Simulation summary

Within r²SCAN, Y2Sc4Ni3C3 (C2/c) is found to have an occupied C 2p band center relative to the Fermi level of -1.96 eV.
Within r²SCAN, PuTc4As2 (Cmmm) is found to have an occupied As 4s band center relative to the Fermi level of -12.19 eV, an As 4p electron count per atom (filled states) of 3.4 and an occupied As 4p band center relative to the Fermi level of -4.45 eV.
La2ScSb3 (C2/m) was studied in r2SCAN+rVV10, where its occupied Sb 5s band center relative to the Fermi level equals -8.69 eV, its Sb 5p electron count per atom (filled states) equals 3.8 and its occupied Sb 5p band center relative to the Fermi level equals -1.89 eV.
Within r²SCAN, LaFeP2 (P4/nmm) is found to have an occupied P 3p band center relative to the Fermi level of -3.65 eV.
Y8CSe3S4 (R-3m) was studied in r²SCAN, where its occupied S 3p band center relative to the Fermi level equals -5.30 eV.
Within r2SCAN+rVV10, K2Cd2PuTe4 (C2/m) is found to have an occupied Pu 5f band center relative to the Fermi level of -0.60 eV, a Te 5s electron count per atom (filled states) of 1.8, an occupied Te 5s band center relative to the Fermi level of -12.26 eV, a Te 5p electron count per atom (filled states) of 4.9 and an occupied Te 5p band center relative to the Fermi level of -3.63 eV.
Within r2SCAN+rVV10, Cs3Tl2I2Br5 (I4/mmm) is found to have an occupied I 5p band center relative to the Fermi level of -1.73 eV, a Br 4p electron count per atom (filled states) of 5.4 and an occupied Br 4p band center relative to the Fermi level of -2.64 eV.
Within r²SCAN, Y2Mo2Si2C (C2/m) is found to have an occupied C 2p band center relative to the Fermi level of -3.43 eV.
Within r²SCAN, Li3Pa3VSe8 (R-3m) is found to have an occupied Se 4p band center relative to the Fermi level of -3.55 eV.
Within r²SCAN, Cu2SnSeS2 (Cmc2_1) is found to have an occupied Se 4p band center relative to the Fermi level of -4.36 eV, a S 3p electron count per atom (filled states) of 4.8 and an occupied S 3p band center relative to the Fermi level of -4.35 eV.
Within r²SCAN, Co3In2S2 (R-3m) is found to have an occupied S 3p band center relative to the Fermi level of -4.37 eV.
Y6SnTe5 (C2/m) was studied in r2SCAN+rVV10, where its occupied Te 5s band center relative to the Fermi level equals -12.88 eV, its Te 5p electron count per atom (filled states) equals 4.5 and its occupied Te 5p band center relative to the Fermi level equals -4.56 eV.
Y8BiSb3Te4 (R-3m) was studied in r2SCAN+rVV10, where its occupied Sb 5s band center relative to the Fermi level equals -10.04 eV, its Sb 5p electron count per atom (filled states) equals 3.9, its occupied Sb 5p band center relative to the Fermi level equals -3.10 eV, its Te 5s electron count per atom (filled states) equals 1.6, its occupied Te 5s band center relative to the Fermi level equals -12.78 eV and its Te 5p electron count per atom (filled states) equals 4.6.
Within r2SCAN+rVV10, La3As2S (Immm) is found to have an occupied As 4p band center relative to the Fermi level of -2.48 eV, a S 3p electron count per atom (filled states) of 4.6 and an occupied S 3p band center relative to the Fermi level of -4.30 eV.
cubic GaV4Se8 was studied in r²SCAN, where its occupied Se 4p band center relative to the Fermi level equals -3.68 eV.
Cs2CaYbAs2 (P-4m2) was studied in r2SCAN+rVV10, where its occupied As 4s band center relative to the Fermi level equals -10.64 eV, its As 4p electron count per atom (filled states) equals 4.5 and its occupied As 4p band center relative to the Fermi level equals -2.56 eV.
Within r²SCAN, Cu2ZnAlSe4 (I-42m) is found to have an occupied Se 4p band center relative to the Fermi level of -3.22 eV.
BiScS2 (C2/c) was studied in r2SCAN+rVV10, where its occupied S 3p band center relative to the Fermi level equals -3.30 eV.
Ta2Nb4C3P3 (C2/c) was studied in r²SCAN, where its occupied P 3p band center relative to the Fermi level equals -4.42 eV.
Sr2GeSbAs (P2_1/m) was studied in r2SCAN+rVV10, where its occupied Sb 5p band center relative to the Fermi level equals -2.39 eV, its As 4s electron count per atom (filled states) equals 1.7, its occupied As 4s band center relative to the Fermi level equals -10.45 eV, its As 4p electron count per atom (filled states) equals 4.5 and its occupied As 4p band center relative to the Fermi level equals -2.23 eV.
Within r2SCAN+rVV10, Y6Sb2As3Te (C2/m) is found to have an occupied Te 5p band center relative to the Fermi level of -4.02 eV.